DFT results

TaScSr2O6 [P2_1/c, monoclinic], vanadium on the scandium site, defect formation energy minimized over growth conditions
functional: r2SCAN with HSE06 band edges
formation energy with the Fermi level at midgap: -0.18 eV